Computed values

HSEsol gives monoclinic In6Se7 [P21/m, no. 11] an E_form of -0.6 eV/atom.